POCl$_2$F [No. 14] by r2SCAN+rVV10 → volume of the conventional unit cell (20 atoms) 412.8 Å³
ThMn12-type Fe$_{11}$TiDy [No. 44] by r2SCAN meta-GGA → conventional cell volume (Z = 2) 348.7 Å³, volume per atom 13.41 Å³
Cd6SeSTe4 [Cm] by Stillinger-Weber (force field) → cell volume V (Z = 2) 749.9 Å³, volume per atom 31.25 Å³
CaGeSi$_3$ [No. 160] by r2SCAN meta-GGA → unit cell volume (hexagonal axes, 60 atoms) 1298 Å³
Mn6Co5Ga [Cmmm] by r2SCAN meta-GGA → unit cell volume (24 atoms) 294.7 Å³, volume per atom 12.28 Å³
In$_3$ScO$_6$ [No. 8] by MACE-MPA-0 (machine-learned potential) → volume of the unit cell (20 atoms) 267.1 Å³
FeYOSe$_2$ [No. 12] by HSE06 hybrid DFT (remark: doubtful: the cell isn't fully relaxed) → unit cell volume (Z = 4) 345.4 Å³
SnZnCu$_2$S$_2$Se$_2$ [No. 1] by r2SCAN meta-GGA → conventional cell volume 171.2 Å³, number of atoms in the cell 8
body-centered tetragonal zinc oxide by PET-OMAD-S (machine-learned potential) → volume of the unit cell 98.79 Å³, number of atoms in the cell 8
AuRb$_2$Cs$_3$Sb$_2$ [No. 166] by DFT (PBEsol) → cell volume V (hexagonal axes) 998.5 Å³, number of formula units Z 3
InSbTe3 [R3m] by r2SCAN+rVV10 → cell volume V (hexagonal axes) 484.2 Å³, number of atoms in the cell 15
CuNiMn [No. 44] by r2SCAN meta-GGA → volume of the unit cell 71.16 Å³, number of atoms in the cell 6
2H-molybdenum diselenide by r2SCAN+D4 → unit cell volume (Z = 2) 126.2 Å³
Ni$_2$ZrSi$_2$ [No. 69] by r2SCAN meta-GGA → unit cell volume 271.2 Å³, number of formula units Z 4
PdRbCsSe$_2$ [No. 12] by BEEF-vdW → volume of the unit cell (20 atoms) 661.9 Å³, volume per atom 33.09 Å³
CdHfN2 [I41/amd] by PET-OMat-S (machine-learned potential) → volume of the unit cell 206.6 Å³, number of atoms in the cell 16, volume per atom 12.91 Å³